First-principles data

* Ba2SrLaS4 in P2/m: r²SCAN+rVV10 shear elastic modulus 33.3 GPa, Young modulus 83.7 GPa, Poisson's ratio 0.26, ρ 4.52 g cm⁻³, bulk modulus of elasticity 57.7 GPa, Ranganathan–Ostoja-Starzewski anisotropy index 1.2
* monoclinic ordered AgAl₀.₅Ga₀.₅SeTe in C2: HSE06 lowest Γ-point phonon frequency excluding acoustic modes (imaginary reported as negative) 28.18 cm-1
* trigonal Li₃HoSb₂ (lithium holmium antimonide) in P3̄m1: r²SCAN reflectance at a wavelength of 450 nm 38 %, reflectance at a wavelength of 550 nm 42 %, reflectance at a wavelength of 633 nm 44 %, reflectance at a wavelength of 650 nm 45 %
* monoclinic C₁₁H₈FN₃O in Pc: HSE06 calculated band gap 3.03 eV
* monoclinic ordered MoSe₁.₂₅Te₀.₇₅ in Cm, sulfur-for-selenium substitution (site 1 of 5), doped with 5% sulfur: HSE06+D3(BJ) calculated largest energy gap near the Fermi level 1.171 eV, calculated E_gap (HOMO-LUMO) 1.171 eV
* orthorhombic BaGd₂CoO₅ (barium gadolinium cobalt oxide) in Immm: HSE06 calculated band gap 3.15 eV
* rhombohedral LiGaMn₂O₆ (lithium gallium manganese oxide) in R3, FM ordering: SCAN mh* (harmonic average over directions) 3.524 m_0, largest on-site spin moment 2.760 μ_B
* SiC3H9Cl in P21/m: r²SCAN+rVV10 mean Bader basin volume V_Bader of Si 4.6 Å3, mean Bader basin volume V_Bader of C 14.8 Å3, mean Bader basin volume V_Bader of H 7.1 Å3, mean Bader basin volume V_Bader of Cl 33.6 Å3